DFT results

Compound & Symmetry & Theory & Remark & Magnetic moment [μB/formula unit] \\
\hline
Co4H & Pm-3m & DFT (r2SCAN) & - & 6.89 \\
SrZr4N5 & C2/m & DFT (PBEsol) & - & 0.00 \\
FeSc & Pm-3m & DFT (r2SCAN) & - & 1.5 \\
Sc3Rh5B2 & P4/mbm & r2SCAN+rVV10 & - & 0.00 \\
HfMo2O8 & P213 & DFT (r2SCAN) & - & 0.00 \\
Fe3Zn & Pm-3m & DFT (r2SCAN) & - & 7.79 \\
In2O5Sn & Pnnm & DFT (r2SCAN) & - & 0.00 \\
CY2 electride & - & PBE0 & - & 0.00 \\
Pb2RuNbO6 & I4/m & DFT (PBE) & another spin order may be lower & 1.00 \\
CrMn2S6Sb & I212121 & r2SCAN+rVV10 & - & 11.0 \\
Mn5CrO8 & C2/m & r2SCAN+U & - & 0.00 \\
La2Os2I & P63/mmc & r2SCAN+rVV10 & - & 0.00 \\
gamma′-Fe4N & Pm-3m & rev-vdW-DF2 & - & 9.74 \\
GdNaSr2Te4 & I-4m2 & r2SCAN+rVV10 & - & 0.00 \\
perovskite O3ScSm & - & PBE0 & 4f moments left out & 0.00 \\
F12HIr2Na5 & P-1 & DFT (r2SCAN) & - & 0.00 \\
NbO6PuSr2 & C2/m & DFT (r2SCAN) & - & 5.0 \\
Lu2N4Ta3 & P63/mmc & DFT (r2SCAN) & - & 0.00 \\
MgNbCo2 & Fm-3m & DFT (r2SCAN) & - & 0.00 \\
Mn3Se8V & P-3m1 & vdW-DF-cx & another spin order may be lower & 9.86 \\
InPd2Ti & Fm-3m & DFT (r2SCAN) & - & 0.00 \\
Au6Cd9CoPd2 & C2/m & DFT (r2SCAN) & - & 0.00 \\
Na2CuFeO4 & C2/m & r2SCAN+U & - & 0.00 \\
AmOCl & P4/nmm & hybrid DFT (HSE06) & - & 6.0 \\
MoP2 & Pa-3 & DFT (PBEsol) & another spin order may be lower & 1.90 \\
Mn4Nb2Si5 & Ibam & DFT (r2SCAN) & - & 0.00 \\
Ba2MnAl2O6 & R-3m & DFT (LDA) & another spin order may be lower & 4.97 \\
GeHf8O32Sn7 & Fmmm & r2SCANh & - & 0.00 \\
Ba3Br2O5Sc2 & I4/mmm & HSE06+D3 & - & 0.00 \\
AuScTe & P4/nmm & DFT (r2SCAN) & - & 0.00 \\
Mn2PAs & Pmn21 & DFT (LDA) & another spin order may be lower & 3.06 \\
VMn5Co4 & P4/mmm & revPBE & doubtful; another spin order may be lower & 16.21 \\